## In6TeSeF14 in Cm
SevenNet-0+D3(BJ) (machine-learned potential) results
conventional cell volume (Z = 2): 971.7 Å³

## vacancy-ordered double perovskite SnRb2Cl6 in Fm-3m
r²SCAN results
unit-cell volume (Z = 4): 1055 Å³

## Bi2InY in P4/mmm
PET-OMat-S (machine-learned potential) results
volume of the unit cell: 120.6 Å³
number of formula units Z: 1

## InScN2 in Pmmn
SevenNet-0 (machine-learned potential) results
conventional cell volume: 98.00 Å³
number of formula units Z: 2

## Sc2MgTe4 in R-3m
optB88-vdW results
volume of the unit cell (hexagonal axes, Z = 3): 616.9 Å³

## diamond-structure Pb
r2SCAN+rVV10 results
unit-cell volume (8 atoms): 327.2 Å³

## WNbO4 in P-6m2
PBE+D3(BJ) results
unit-cell volume (6 atoms): 71.25 Å³

## La2Pd3CuIn4 in P-4m2
PET-OMAD-S (machine-learned potential) results
unit cell volume (Z = 1): 222.3 Å³